Simulation summary

compound & space group & system & experiment & method & remark & result \\
\hline
rhombohedral La₈As₄PS₃ & R-3m, No. 166 & - & - & r²SCAN+rVV10 & - & E_hull 5 meV per atom; E_coh per atom 5.78 eV atom⁻¹; DOS(EF) 0.34 per eV per atom; γ_band 13.0 mJ/(mol K²); D_calc 5.78 g/cc \\
monoclinic AlRh₆Fe & C2/m, No. 12 & - & - & r²SCAN & - & E_hull 60 meV per atom; E_coh per atom 5.41 eV atom⁻¹; DOS(EF) 0.77 per eV per atom; γ_band 14.48 mJ/(mol K²); D_calc 10.71 g/cc \\
orthorhombic In₃Au₂IrYGd₂ & Amm2, No. 38 & - & - & r²SCAN & - & E_hull 0.0 meV per atom; E_coh per atom 4.53 eV atom⁻¹; DOS(EF) 0.57 per eV per atom; γ_band 12.06 mJ/(mol K²); D_calc 10.88 g/cc; SOC-corrected formation energy -0.849 eV atom⁻¹ \\
orthorhombic Zn₄Ba₃ & Immm, No. 71 & - & - & r²SCAN+rVV10, harmonic, at constant volume & - & lattice specific heat at 298 K in the harmonic approximation (r2SCAN) 172.2 J/(mol K) \\
orthorhombic ammoniated mercury (Hg(NH2)Cl) & Pmma, No. 51 & - & - & r²SCAN+rVV10 & - & phonon entropy Sph(50 K) 23.5 J/(mol K); phonon entropy Sph(100 K) 51.0 J/(mol K); phonon entropy Sph(200 K) 89.0 J/(mol K); phonon entropy Sph(298 K) 116.0 J/(mol K); phonon entropy Sph(600 K) 174.0 J/(mol K); phonon entropy Sph(1000 K) 224.5 J/(mol K) \\
orthorhombic Pd₂LaGe & Pnma, No. 62 & - & - & r²SCAN & - & E_hull 3 meV per atom; E_coh per atom 4.92 eV atom⁻¹; DOS(EF) 0.40 per eV per atom; γ_band 3.80 mJ/(mol K²); D_calc 8.86 g/cc \\
coesite (silica) (SiO2) & - & - & heat capacity 43.51 J/(mol K) (coesite, 298 K) & r²SCAN & - & CV,m at 50 K 4.8 J/(mol K); CV,m at 100 K 15.0 J/(mol K); CV,m at 200 K 32.4 J/(mol K); CV,m at 298 K 44.1 J/(mol K); CV,m at 600 K 62.1 J/(mol K); CV,m at 1000 K 69.6 J/(mol K) \\
Tb6FeBi2 & P-62m & - & - & r²SCAN+rVV10 & - & DOS(EF) 0.59 per eV per atom; γ_band 12.60 mJ/(mol K²); D_calc 9.45 g/cc; net magnetic moment excluding 4f moments 0.00 μB per formula unit \\
Ni7Al & I4/mmm & -0.75% biaxial strain in the (100) plane & - & PBEsol+DMFT & - & Sommerfeld coefficient 78.384 mJ/(mol K²) \\
CdAlBiTe & R3m & - & - & r²SCAN & - & minimum optical phonon frequency ω_min at the Γ point (imaginary modes negative) 32.51 cm-1; isotropically averaged linear thermal expansion coefficient (TEC) at 300 K 6.602 10⁻⁶/K; in-plane (⊥ c) coefficient of linear thermal expansion at 300 K 6.351 10⁻⁶/K; CTE ∥ c at 300 K 7.104 10⁻⁶/K; thermodynamic Grüneisen parameter γth at 300 K 0.711; Cp(300 K) 95.52 J/(mol K) \\
trigonal AlCo₂Si₂ & P-3m1, No. 164 & - & - & PBEsol+DMFT & - & Sommerfeld coefficient 3.885 mJ/(mol K²) \\
rhombohedral Ti₂HfN₄ & R-3m, No. 166 & - & - & PET-MAD, harmonic, at constant volume, on a structure that the potential relaxed and DFT didn't & - & lattice specific heat Cv at 298 K (harmonic phonons, ML potential) 126.0 J/(mol K) \\
orthorhombic NiCoSi & Pnma, No. 62 & - & - & PBEsol+DMFT & - & Sommerfeld coefficient 8.841 mJ/(mol K²) \\
orthorhombic Mn₅Cr₃Ti₄ & Amm2, No. 38 & - & - & r²SCAN & - & E_hull 37 meV per atom; E_coh per atom 3.84 eV atom⁻¹; DOS(EF) 0.63 per eV per atom; γ_band 17.8 mJ/(mol K²); D_calc 6.20 g/cc \\
La2RuAu3Al4 & P-4m2 & - & - & r²SCAN & - & E_hull 65 meV per atom; E_coh per atom 4.64 eV atom⁻¹; DOS(EF) 0.47 per eV per atom; γ_band 11.2 mJ/(mol K²); D_calc 8.88 g/cc; SOC-corrected formation energy -0.792 eV atom⁻¹ \\
tetragonal NbSr₂O₄ & I4/mmm, No. 139 & pressurized to 5 GPa & - & PBEsol+DMFT & - & Sommerfeld coefficient 12.257 mJ/(mol K²) \\
triclinic Ca₂Ba₁₃ & P-1, No. 2 & - & - & r²SCAN & - & E_coh per atom 2.05 eV atom⁻¹; DOS(EF) 0.94 per eV per atom; γ_band 33.3 mJ/(mol K²); D_calc 3.27 g/cc \\
tetragonal Pd₂Ta & I4/mmm, No. 139 & - & - & PBEsol+DMFT & - & Sommerfeld coefficient 3.489 mJ/(mol K²) \\
MnFeAs4 & P2/m & - & - & PBEsol+DMFT & - & Sommerfeld coefficient 31.788 mJ/(mol K²) \\
Sc5AsSe5 & C2/m & - & - & r²SCAN & - & E_hull 0.0 meV per atom; E_coh per atom 5.14 eV atom⁻¹; DOS(EF) 0.34 per eV per atom; γ_band 8.8 mJ/(mol K²); D_calc 4.78 g/cc \\
tetragonal BiNiPbF & P4/nmm, No. 129 & +0.75% [001] uniaxial strain & - & PBEsol+DMFT & - & Sommerfeld coefficient 7.600 mJ/(mol K²) \\
orthorhombic AlAuCe & Pnma, No. 62 & - & - & r²SCAN & - & E_hull 0.0 meV per atom; E_coh per atom 4.43 eV atom⁻¹; DOS(EF) 0.95 per eV per atom; γ_band 6.75 mJ/(mol K²); D_calc 8.98 g/cc; SOC-corrected formation energy -0.798 eV atom⁻¹ \\
BaMgBiF & P4/nmm & - & - & PBEsol & - & minimum optical phonon frequency ω_min at the Γ point (imaginary modes negative) 58.87 cm-1; isotropically averaged linear thermal expansion coefficient (TEC) at 300 K 17.58 10⁻⁶/K; thermodynamic Grüneisen parameter γth at 300 K 1.343; Cp(300 K) 97.20 J/(mol K); entropy S at T = 298.15 K 156.56 J/(mol K) \\
rhombohedral BiAg₆Cl₁₂ & R-3, No. 148 & - & - & r²SCAN+rVV10 & - & E_hull 64 meV per atom; E_coh per atom 2.66 eV atom⁻¹; DOS(EF) 0.60 per eV per atom; γ_band 27.0 mJ/(mol K²); D_calc 4.18 g/cc; SOC-corrected formation energy -0.678 eV atom⁻¹ \\
Zr4Rh3Ge & Pm & - & - & r²SCAN & - & E_hull 68 meV per atom; E_coh per atom 6.20 eV atom⁻¹; DOS(EF) 0.55 per eV per atom; γ_band 10.40 mJ/(mol K²); D_calc 8.36 g/cc \\
monoclinic Ba₄SeS₃ & P2/m, No. 10 & - & - & r²SCAN+rVV10 & - & CV,m at 50 K 84.8 J/(mol K); CV,m at 100 K 150.4 J/(mol K); CV,m at 200 K 184.8 J/(mol K); CV,m at 298 K 192.8 J/(mol K); CV,m at 600 K 197.6 J/(mol K); CV,m at 1000 K 199.2 J/(mol K) \\
Ti4AgZn & P4/mmm & - & - & r²SCAN & - & E_hull 0.0 meV per atom; E_coh per atom 3.96 eV atom⁻¹; DOS(EF) 0.62 per eV per atom; γ_band 8.76 mJ/(mol K²); D_calc 6.09 g/cc \\
a-Se-Si (23 at.% Si, balance Se) & - & - & - & r²SCAN+rVV10 & a learned potential made the glass & phonon contribution to the entropy at 300 K 4.56 k_B per atom; ZPE 35.1 meV per atom \\
cubic Sn₃Ga₂In & Pn-3m, No. 224 & - & - & r²SCAN & - & E_hull 162 meV per atom; E_coh per atom 2.81 eV atom⁻¹; DOS(EF) 0.49 per eV per atom; γ_band 6.96 mJ/(mol K²); D_calc 6.39 g/cc; SOC-corrected formation energy 0.165 eV atom⁻¹ \\
cubic ZnAuTiMg & F-43m, No. 216 & - & - & r²SCAN & - & E_hull 98 meV per atom; E_coh per atom 3.17 eV atom⁻¹; DOS(EF) 0.52 per eV per atom; γ_band 4.88 mJ/(mol K²); D_calc 8.43 g/cc; SOC-corrected formation energy -0.365 eV atom⁻¹ \\
tetragonal FeMnS₂ & P-4m2, No. 115 & - & - & PBEsol+DMFT & - & Sommerfeld coefficient 42.84 mJ/(mol K²) \\
FeCo10B3 & Fm-3m & - & - & r²SCAN & - & E_hull 71 meV per atom; E_coh per atom 5.12 eV atom⁻¹; DOS(EF) 0.95 per eV per atom; γ_band 31.2 mJ/(mol K²); D_calc 8.13 g/cc \\